CaPd3B in R3m by r2SCAN -> shear modulus 26 GPa, Young's modulus 74 GPa
half-Heusler ScNiBi in F-43m by r2SCAN -> shear modulus 61 GPa, Young's modulus 152 GPa
PtInGe in C2/m by r2SCAN -> shear modulus 49.3 GPa, Young's modulus 129 GPa, Poisson ratio 0.31, density 11.2 g/cm³, hydrostatic bulk modulus 111 GPa, universal anisotropy index 0.74
Mn2Nb9S6 in P-62m by r2SCAN+rVV10 -> shear modulus 55 GPa, Young's modulus 143 GPa
MgTeO4 in Pnc2 by r2SCAN -> shear modulus 94.2 GPa, Young's modulus 233 GPa, Poisson ratio 0.24, density 5.45 g/cm³, hydrostatic bulk modulus 148 GPa, universal anisotropy index 0.52
V9Cu in Cmmm by r2SCAN -> shear modulus 24.2 GPa, Young's modulus 69.6 GPa, Poisson ratio 0.44, density 6.63 g/cm³, hydrostatic bulk modulus 189 GPa, universal anisotropy index 28
CaMg4Ag in Pmma by r2SCAN -> shear modulus 19.4 GPa, Young's modulus 49.9 GPa, Poisson ratio 0.28, density 2.77 g/cm³, hydrostatic bulk modulus 38.7 GPa, universal anisotropy index 2.2
Sc6SiS4 in Cmcm by r2SCAN -> shear modulus 48 GPa, Young's modulus 123 GPa